Calculated properties

* LiGd2Al in Fm-3m: r²SCAN magnetic moment 0.00 μB/formula unit
* LaNiO3 in C2/c: HSE (remark: doubtful; another spin order may be lower) total spin moment per formula unit 1.0 μB
* rock-salt TbAs: r²SCAN (remark: 4f moments left out) total magnetic moment 0.00 μB/formula unit
* AgHg2AlSe4 in I-4: HSE total spin moment 0.00 μB/formula unit